Computed values

formula  symmetry  case  method  remark  result
V2Si  Pnma, #62  -  r2SCAN, for the best-conducting or the mean polarisation  above a zero of ε1 at 0.17 eV that is too damped to count  lowest plasmon energy (best-conducting or mean polarization) 20.99 eV
Cu2ZnAlSe4  I-42m, #121  -  DFT (r2SCAN)  -  n(Cu 3d) per atom summed over filled states 9.7; copper 3d band centre (filled states only, Fermi level at zero) -1.96 eV; n(Zn 3d) per atom summed over filled states 10; zinc 3d band centre (filled states only, Fermi level at zero) -6.90 eV; n(Al 3p) per atom summed over filled states 1.7; n(Se 4p) per atom summed over filled states 4.8
Cd5STe4  I-4m2, #119  -  PET-OMAD-S (machine-learned potential)  -  softest optical mode frequency at q = 0 (negative if unstable) 30.73 cm⁻¹
BaMgAs2  Fmm2, #42  -  r2SCAN+rVV10  -  As–As nearest-neighbor distance 2.47 Å; nearest-neighbour Mg–As distance 2.66 Å; nearest-neighbour Ba–As distance 3.33 Å
Ba6Sc2Ga4O15  P2/c, #13  -  DFT (r2SCAN)  -  hole effective mass mh* at 33° from the (100) normal 4.2 mₑ; hole effective mass along a direction 10° from [10−1] 7.0 mₑ; b-axis hole effective mass 8.3 mₑ
ZnMnAl4S8  P-4, #81  -  hybrid DFT (HSE06)  -  calculated direct gap Eg^dir 3.97 eV
LaTeF  P-6m2  -  DFT (LDA)  -  softest optical mode frequency at q = 0 (negative if unstable) 118.5 cm⁻¹
ScSbV2O8  P2  -  DFT-PBEsol  -  softest optical mode frequency at q = 0 (negative if unstable) 21.39 cm⁻¹; ε∞ (isotropic average) 3.638; long-wavelength index of refraction (isotropic average) 1.907
Na2YLiI5Br  P1, #1  -  hybrid DFT (HSE06)  -  mean atomic volume 37.9 Å^3/atom
K2Cu3RuF12  R-3m, #166  -  r2SCAN+U  -  mean atomic volume 15.4 Å^3/atom
Mg4CdSe5  P3m1, #156  -  r2SCAN+rVV10  -  specific heat cv at 298 K 0.382 kJ/(kg K)
NaVO2F2  P2_1, #4  -  DFT (r2SCAN)  -  calculated electronic band gap 2.62 eV
cubic Nb3Ge(100)/orthorhombic CaAg(001)  -  -  r2SCAN+rVV10  -  W_sep 2.14 J/m²; minimum distance across the interface d_min 2.64 Å; contact potential Vc 0.85 eV
Ni(O2)2F2  Pca21  -  hybrid DFT (HSE06)  -  calculated direct gap Eg^dir 3.17 eV
SiSbH  R3m, #160  -  r2SCAN+rVV10  -  enthalpy of formation 0.16 eV/atom
AcZn2AlSi  Imm2, #44  -  DFT (r2SCAN)  -  n(Ac 6d) per atom summed over filled states 2.7; actinium 6d band centre (filled states only, Fermi level at zero) -3.07 eV; n(Ac 5f) per atom summed over filled states 0.5; actinium 5f band centre (filled states only, Fermi level at zero) -3.22 eV; n(Zn 3d) per atom summed over filled states 9.9; zinc 3d band centre (filled states only, Fermi level at zero) -7.80 eV
ScTiN2  R-3m  neutral N vacancy, N-rich  DFT (r2SCAN)  -  energy of formation 3.82 eV
HfSTe  P3m1  sheet, 1 layer  r2SCAN+D3(BJ)  -  cleavage energy Ecl 0.33 J/m²
Ti3RhSi3  Cmcm, #63  -  DFT (r2SCAN)  -  Vzz(Rh) 4.00 ×10²¹ V/m²; Rh-site field-gradient asymmetry parameter 0.87
TaNiPd4Au4  Cmmm, #65  -  DFT-PBEsol  -  magnetization M 0.00 μB per atom
TiV5Sn2  P-4m2, #115  -  DFT (r2SCAN)  -  n(Ti 3d) per atom summed over filled states 3.0; titanium 3d band centre (filled states only, Fermi level at zero) -1.53 eV; n(V 3d) per atom summed over filled states 4.0; vanadium 3d band centre (filled states only, Fermi level at zero) -1.51 eV; n(Sn 5s) per atom summed over filled states 1.3; tin 5s band centre (filled states only, Fermi level at zero) -8.58 eV
CeAl4  I4/mmm, #139  -  DFT (r2SCAN)  the magnetic order is undecided  largest atomic magnetic moment 0.98 μB; magnetic polarization J 0.12 T; magnitude of the spin polarisation of the Fermi-level density of states 31 %; ferromagnetic stabilization energy relative to the lowest competing magnetic order 0.0 meV per magnetic atom
film of cubic GaP(100) on cubic CuCl(100), lattice match 2  -  -  r2SCAN+rVV10 with dielectric-dependent hybrid r2SCAN band edges  not checked against measurements  valence band offset of GaP with respect to CuCl 0.12 eV; conduction band offset of GaP with respect to CuCl -0.62 eV
V5Ru4Ir  P4/mmm, #123  -  DFT (r2SCAN)  -  interband part of Im ε(ω) at a photon energy of 0.5 eV 105; interband part of Im ε(ω) at a photon energy of 0.75 eV 69; interband part of Im ε(ω) at a photon energy of 1 eV 48; interband part of Im ε(ω) at a photon energy of 1.25 eV 37; interband part of Im ε(ω) at a photon energy of 1.5 eV 37; interband part of Im ε(ω) at a photon energy of 2 eV 37